DFT results

Ca2SCl2 [P-3m1] by DFT (LDA) → unit cell volume 119.0 Å³, number of formula units Z 1
Cd<sub>2</sub>HgSe<sub>2</sub>Te [P3m1, no. 156] by DFT (LDA) → cell volume (Z = 1) 179.4 Å³